When ScTiPd4 (Cmcm) is calculated with r2SCAN, the 450 nm reflectance is 54 %, the 550 nm reflectance is 49 %, the 633 nm reflectance is 53 % and the 650 nm reflectance is 52 %.
When GaAuZn2Te4 (I-42m) is calculated with r2SCAN+rVV10 and r2SCAN, the Fröhlich polaron constant α of conduction electrons is 0.126, the polaronic binding energy of a conduction electron is 2.8 meV, the polaron effective mass m*p (electron) is 0.070 m₀, the Frohlich coupling strength for holes is 0.325, the h⁺ polaron binding energy is 7.3 meV and the polaron-renormalized hole effective mass is 0.51 m₀.
When Si-site In (In_Si) (3-fold site) in Yb3Si5 (P31m) (on 1 of 15 sublattice sites) is calculated with optB86b-vdW (remark: doubtful: it includes the strain energy of another functional's geometry), the energy of substitution is 0.8 eV.
When Zn5MgS4Se2 (P3m1) ((0001) biaxial strain, ε = -2%) is calculated with DD-PBE0, the theoretical energy gap is 3.0 eV.
We ran r2SCAN+rVV10 on C5H5NOS (Pna21) and found that its E_above_hull is 255 meV/atom, its E_coh per atom is 4.81 eV atom⁻¹ and its density ρ is 1.59 g/cm³.
When an ultrathin sheet of Mo3TaS4Se4 (Pm) (number of layers: 2) is calculated with rVV10, the cleaving energy is 0.5 J/m².
When Sr2(SO3)(SO4) (Cm) is calculated with r2SCAN, the E_above_hull is 89 meV/atom, the E_coh per atom is 5.01 eV atom⁻¹ and the density ρ is 3.54 g/cm³.
When Y(NH3)5(BH4)3 (P63) is calculated with r2SCAN+rVV10, the E_above_hull is 35 meV/atom, the E_coh per atom is 3.43 eV atom⁻¹ and the density ρ is 1.09 g/cm³.
We ran r2SCAN+rVV10 on C20H14F2O3 (P-1) and found that its conduction-band density-of-states effective mass is 14 m₀, its 300 K effective density of conduction-band states NC is 1.3e+21 per cm³, its energy difference between the first and second conduction bands is 0.14 eV, its hole effective mass is 21 m₀, its density of states effective mass of holes is 10 m₀ and its VB effective density of states at 300 K is 8.3e+20 per cm³.
We ran r2SCAN+rVV10 on ZnSe(100) [F-43m] covered by PdCu3(100) [Pm-3m] and found that its closest atomic contact across the interface is 2.38 Å and its potential step due to the interface dipole is -1.55 eV.
When In2AsP (P-4m2) is calculated with G0W0 from r2SCAN (with r2SCAN's spin-orbit coupling added), the theoretical direct QP gap (G₀W₀+SOC) is 0.83 eV and the lowest direct bandgap relative to the fundamental bandgap (one-shot GW with spin-orbit interaction) is 0.00 eV.
When ordered GaTa0.5Nb0.5O4 (Cmmm) (at 6 gigapascals) is calculated with B3LYP, the theoretical energy gap is 3.6 eV.